First-principles data

When spinel CuInS4Sn (Imma) is calculated with r2SCAN meta-GGA, the rms vibrational amplitude of copper along a single axis at T = 0 K is 0.053 Å, the rms vibrational amplitude of indium along a single axis at T = 0 K is 0.040 Å, the rms vibrational amplitude of tin along a single axis at T = 0 K is 0.038 Å and the rms vibrational amplitude of sulfur along a single axis at T = 0 K is 0.049 Å. When 2H-YCuO2 (P63/mmc) is calculated with r2SCAN meta-GGA, the rms vibrational amplitude of yttrium along a single axis at T = 0 K is 0.038 Å, the rms vibrational amplitude of copper along a single axis at T = 0 K is 0.050 Å and the rms vibrational amplitude of oxygen along a single axis at T = 0 K is 0.055 Å. When O6Pd2PtZn (Cmmm) is calculated with r2SCAN meta-GGA, the rms vibrational amplitude of zinc along a single axis at T = 0 K is 0.047 Å, the rms vibrational amplitude of palladium along a single axis at T = 0 K is 0.029 Å, the rms vibrational amplitude of platinum along a single axis at T = 0 K is 0.026 Å and the rms vibrational amplitude of oxygen along a single axis at T = 0 K is 0.051 Å. When BaCa2O3 (P-3m1) is calculated with r2SCAN meta-GGA, the rms vibrational amplitude of barium along a single axis at T = 0 K is 0.037 Å, the rms vibrational amplitude of calcium along a single axis at T = 0 K is 0.047 Å and the rms vibrational amplitude of oxygen along a single axis at T = 0 K is 0.062 Å. When MgNi2O4 (I41/a) is calculated with r2SCAN+U, the rms vibrational amplitude of magnesium along a single axis at T = 0 K is 0.049 Å, the rms vibrational amplitude of nickel along a single axis at T = 0 K is 0.035 Å and the rms vibrational amplitude of oxygen along a single axis at T = 0 K is 0.052 Å. We ran r2SCAN meta-GGA on Ag3As2O8 (P21/c) and found that its rms vibrational amplitude of silver along a single axis at T = 0 K is 0.042 Å, its rms vibrational amplitude of arsenic along a single axis at T = 0 K is 0.038 Å and its rms vibrational amplitude of oxygen along a single axis at T = 0 K is 0.063 Å. We ran r2SCAN+rVV10 on titanium triselenide (P21/m) and found that its rms vibrational amplitude of titanium along a single axis at T = 0 K is 0.043 Å and its rms vibrational amplitude of selenium along a single axis at T = 0 K is 0.044 Å. We ran r2SCAN meta-GGA on magnesium niobate (P21/c) and found that its rms vibrational amplitude of magnesium along a single axis at T = 0 K is 0.052 Å, its rms vibrational amplitude of niobium along a single axis at T = 0 K is 0.033 Å and its rms vibrational amplitude of oxygen along a single axis at T = 0 K is 0.054 Å. We ran r2SCAN meta-GGA on CuF2Sr2Te2 (P-4m2) and found that its rms vibrational amplitude of strontium along a single axis at T = 0 K is 0.045 Å, its rms vibrational amplitude of copper along a single axis at T = 0 K is 0.050 Å, its rms vibrational amplitude of tellurium along a single axis at T = 0 K is 0.041 Å and its rms vibrational amplitude of fluorine along a single axis at T = 0 K is 0.064 Å. We ran r2SCAN+rVV10 on CaY2Te4 (Imma) and found that its rms vibrational amplitude of calcium along a single axis at T = 0 K is 0.054 Å, its rms vibrational amplitude of yttrium along a single axis at T = 0 K is 0.043 Å and its rms vibrational amplitude of tellurium along a single axis at T = 0 K is 0.040 Å. When F7SbZn (Imma) is calculated with r2SCAN meta-GGA, the rms vibrational amplitude of zinc along a single axis at T = 0 K is 0.047 Å, the rms vibrational amplitude of antimony along a single axis at T = 0 K is 0.041 Å and the rms vibrational amplitude of fluorine along a single axis at T = 0 K is 0.074 Å. When Ag3NbS2Se2 (Cmm2) is calculated with r2SCAN+rVV10, the rms vibrational amplitude of silver along a single axis at T = 0 K is 0.053 Å, the rms vibrational amplitude of niobium along a single axis at T = 0 K is 0.037 Å, the rms vibrational amplitude of selenium along a single axis at T = 0 K is 0.047 Å and the rms vibrational amplitude of sulfur along a single axis at T = 0 K is 0.055 Å. When HfLaO6Ta (P-31c) is calculated with r2SCAN meta-GGA, the rms vibrational amplitude of lanthanum along a single axis at T = 0 K is 0.036 Å, the rms vibrational amplitude of hafnium along a single axis at T = 0 K is 0.030 Å, the rms vibrational amplitude of tantalum along a single axis at T = 0 K is 0.029 Å and the rms vibrational amplitude of oxygen along a single axis at T = 0 K is 0.057 Å. We ran r2SCAN meta-GGA on Ca5Pt2 (C2/c) and found that its rms vibrational amplitude of calcium along a single axis at T = 0 K is 0.057 Å and its rms vibrational amplitude of platinum along a single axis at T = 0 K is 0.039 Å. When Ba6SnNb4O18 (R-3m) is calculated with r2SCAN meta-GGA, the rms vibrational amplitude of barium along a single axis at T = 0 K is 0.036 Å, the rms vibrational amplitude of tin along a single axis at T = 0 K is 0.028 Å, the rms vibrational amplitude of niobium along a single axis at T = 0 K is 0.032 Å and the rms vibrational amplitude of oxygen along a single axis at T = 0 K is 0.060 Å. We ran r2SCAN meta-GGA on Al5Bi3S12 (Ia-3d) and found that its rms vibrational amplitude of bismuth along a single axis at T = 0 K is 0.042 Å, its rms vibrational amplitude of aluminum along a single axis at T = 0 K is 0.052 Å and its rms vibrational amplitude of sulfur along a single axis at T = 0 K is 0.052 Å. We ran r2SCAN meta-GGA on AuBaGa (P213) and found that its rms vibrational amplitude of barium along a single axis at T = 0 K is 0.043 Å, its rms vibrational amplitude of gold along a single axis at T = 0 K is 0.038 Å and its rms vibrational amplitude of gallium along a single axis at T = 0 K is 0.047 Å. When cobalt orthovanadate (Cmc21) is calculated with r2SCAN+U, the rms vibrational amplitude of cobalt along a single axis at T = 0 K is 0.041 Å, the rms vibrational amplitude of vanadium along a single axis at T = 0 K is 0.037 Å and the rms vibrational amplitude of oxygen along a single axis at T = 0 K is 0.057 Å. When Mo2O11Se2Sr (P-1) is calculated with r2SCAN+rVV10, the rms vibrational amplitude of strontium along a single axis at T = 0 K is 0.043 Å, the rms vibrational amplitude of molybdenum along a single axis at T = 0 K is 0.035 Å, the rms vibrational amplitude of selenium along a single axis at T = 0 K is 0.038 Å and the rms vibrational amplitude of oxygen along a single axis at T = 0 K is 0.062 Å. We ran r2SCAN meta-GGA on HfMoP (P-62m) and found that its rms vibrational amplitude of hafnium along a single axis at T = 0 K is 0.028 Å, its rms vibrational amplitude of molybdenum along a single axis at T = 0 K is 0.030 Å and its rms vibrational amplitude of phosphorus along a single axis at T = 0 K is 0.042 Å. When Nb4CoP (P4/mcc) is calculated with r2SCAN meta-GGA, the rms vibrational amplitude of niobium along a single axis at T = 0 K is 0.034 Å, the rms vibrational amplitude of cobalt along a single axis at T = 0 K is 0.038 Å and the rms vibrational amplitude of phosphorus along a single axis at T = 0 K is 0.044 Å. When Gd3O6Y (R-3) is calculated with r2SCAN meta-GGA, the rms vibrational amplitude of gadolinium along a single axis at T = 0 K is 0.030 Å, the rms vibrational amplitude of yttrium along a single axis at T = 0 K is 0.034 Å and the rms vibrational amplitude of oxygen along a single axis at T = 0 K is 0.056 Å. When RhSmSn (P-62m) is calculated with r2SCAN meta-GGA, the rms vibrational amplitude of samarium along a single axis at T = 0 K is 0.036 Å, the rms vibrational amplitude of rhodium along a single axis at T = 0 K is 0.040 Å and the rms vibrational amplitude of tin along a single axis at T = 0 K is 0.037 Å. We ran r2SCAN meta-GGA on Ca3Al3N5 (P-1) and found that its rms vibrational amplitude of calcium along a single axis at T = 0 K is 0.050 Å, its rms vibrational amplitude of aluminum along a single axis at T = 0 K is 0.043 Å and its rms vibrational amplitude of nitrogen along a single axis at T = 0 K is 0.056 Å. We ran r2SCAN+U on Ag2NiO4Pd (P2/m) and found that its rms vibrational amplitude of silver along a single axis at T = 0 K is 0.041 Å, its rms vibrational amplitude of nickel along a single axis at T = 0 K is 0.039 Å, its rms vibrational amplitude of palladium along a single axis at T = 0 K is 0.029 Å and its rms vibrational amplitude of oxygen along a single axis at T = 0 K is 0.052 Å. We ran r2SCAN meta-GGA on Ca2Pt2Ge (C2/c) and found that its rms vibrational amplitude of calcium along a single axis at T = 0 K is 0.052 Å, its rms vibrational amplitude of platinum along a single axis at T = 0 K is 0.033 Å and its rms vibrational amplitude of germanium along a single axis at T = 0 K is 0.042 Å. When AgScTe2 (P-421m) is calculated with r2SCAN+rVV10, the rms vibrational amplitude of silver along a single axis at T = 0 K is 0.050 Å, the rms vibrational amplitude of scandium along a single axis at T = 0 K is 0.052 Å and the rms vibrational amplitude of tellurium along a single axis at T = 0 K is 0.040 Å. We ran r2SCAN meta-GGA on Ba3IrO6Y (R-3c) and found that its rms vibrational amplitude of barium along a single axis at T = 0 K is 0.035 Å, its rms vibrational amplitude of yttrium along a single axis at T = 0 K is 0.034 Å, its rms vibrational amplitude of iridium along a single axis at T = 0 K is 0.027 Å and its rms vibrational amplitude of oxygen along a single axis at T = 0 K is 0.058 Å. When O12Rb2TeW3 (P31c) is calculated with r2SCAN meta-GGA, the rms vibrational amplitude of rubidium along a single axis at T = 0 K is 0.061 Å, the rms vibrational amplitude of tungsten along a single axis at T = 0 K is 0.029 Å, the rms vibrational amplitude of tellurium along a single axis at T = 0 K is 0.034 Å and the rms vibrational amplitude of oxygen along a single axis at T = 0 K is 0.060 Å. We ran r2SCAN+U+rVV10 on Cs2NiO2 (I4/mmm) and found that its rms vibrational amplitude of cesium along a single axis at T = 0 K is 0.048 Å, its rms vibrational amplitude of nickel along a single axis at T = 0 K is 0.053 Å and its rms vibrational amplitude of oxygen along a single axis at T = 0 K is 0.077 Å. When Mn3O7Zn (R-3) is calculated with r2SCAN+U, the rms vibrational amplitude of zinc along a single axis at T = 0 K is 0.041 Å, the rms vibrational amplitude of manganese along a single axis at T = 0 K is 0.035 Å and the rms vibrational amplitude of oxygen along a single axis at T = 0 K is 0.051 Å. When CrNiO5P (C2/c) is calculated with r2SCAN+U, the rms vibrational amplitude of nickel along a single axis at T = 0 K is 0.039 Å, the rms vibrational amplitude of chromium along a single axis at T = 0 K is 0.035 Å, the rms vibrational amplitude of phosphorus along a single axis at T = 0 K is 0.036 Å and the rms vibrational amplitude of oxygen along a single axis at T = 0 K is 0.054 Å.